First-principles data

Crystal & Space group & Theory & Proportion of states on the magnetic ions at the poorer edge of the DMFT band gap, defined as 0 if the gap is absent or set by a broad band [%] \\
\hline
cubic Ti$_6$Rh$_7$Al$_{16}$ & Fm$\bar{3}$m, cubic & PBEsol+DMFT at 600 K with a fixed double counting & 0.00 \\